Calculated properties

Calculations on SnGa3Sc4 [Pmm2] with DFT (r2SCAN) yield a unit cell volume (Z = 1) of 167.3 Å³ and a volume per atom of 20.91 Å³.

With DFT (r2SCAN), we obtain for Cd5MgTe6 [R3] a cell volume (hexagonal axes, 36 atoms) of 1261 Å³.

Calculations on GaNiFeMn [Imm2] with DFT (r2SCAN) yield a unit-cell volume of 93.48 Å³, a number of formula units Z of 2 and a volume per atom of 11.68 Å³.

With RPBE, we obtain for rocksalt vanadium nitride [Fm-3m] a cell volume of 71.81 Å³ and a number of atoms in the cell of 8.

With vdW-DF2, we obtain for Sn2Pd [Fm-3m] a conventional cell volume of 317.3 Å³ and a number of formula units Z of 4.

Calculations on C3H9IPb [P2_1/m] with rVV10 yield a unit cell volume (Z = 2) of 363.0 Å³.

With vdW-DF-cx, we obtain for yttrium dialuminide [Fd-3m] a conventional cell volume of 480.0 Å³ and a number of formula units Z of 8.

With SevenNet-l3i5 (machine-learned potential), we obtain for iron(II) oxide [P4_2/mmc] (remark: not the ground state) a cell volume (4 atoms) of 50.78 Å³.

Calculations on CsCl-type RuZr with DFT (PBEsol) yield a volume of the conventional unit cell (Z = 1) of 33.75 Å³ and a volume per atom of 16.88 Å³.

Calculations on BBi [Im-3] with r2SCAN+rVV10 yield a conventional cell volume of 1051 Å³ and a number of formula units Z of 24.

With DFT (r2SCAN), we obtain for SnZnCdO4 [Imma] a unit cell volume (Z = 4) of 357.4 Å³.

With r2SCAN+rVV10, we obtain for SnTl2Sb2Se6 [P-3] a volume of the unit cell (11 atoms) of 327.7 Å³ and a volume per atom of 29.79 Å³.

Calculations on RuZr15Ca16O48 [P-1] with r2SCAN0 yield a cell volume (Z = 1) of 1011 Å³.

Calculations on Cd2Hg2SSe3 [P3m1] with DFT (PBEsol) yield a conventional cell volume (8 atoms) of 222.1 Å³.

With rev-vdW-DF2, we obtain for scheelite strontium tungstate [I4_1/a] a cell volume V of 353.3 Å³ and a number of atoms in the cell of 24.

Calculations on Ge3TeSe2 [P-3m1] with r2SCAN+rVV10 yield a volume of the conventional unit cell (12 atoms) of 302.9 Å³.

Calculations on Sn4Ag [I4/mmm] with hybrid DFT (HSE06) yield a volume of the unit cell of 250.0 Å³ and a number of atoms in the cell of 10.

Calculations on V2NbHfO8 [P2] with DFT (PBEsol) yield a conventional cell volume (12 atoms) of 144.9 Å³.

Calculations on Al3ZnIr4 [Im-3m] with DFT (PBEsol) yield a unit cell volume of 213.4 Å³ and a number of atoms in the cell of 16.

Calculations on La2Cu3Pd3Al [P1] with DFT (PBEsol) yield a unit-cell volume (9 atoms) of 158.6 Å³ and a volume per atom of 17.62 Å³.

Calculations on TcHf15O32 [P1] with DFT (r2SCAN) yield a cell volume of 553.0 Å³ and a number of atoms in the cell of 48.

Calculations on InSbSeTe2 [Imm2] with rev-vdW-DF2 yield a unit cell volume (20 atoms) of 603.5 Å³.

Calculations on defect chalcopyrite Al2HgTe4 with DFT (PBE) yield a unit-cell volume of 470.7 Å³ and a number of atoms in the cell of 14.

Calculations on Cu3TlK2F12 [C2/m] with DFT (r2SCAN) yield a unit cell volume of 531.7 Å³ and a number of atoms in the cell of 36.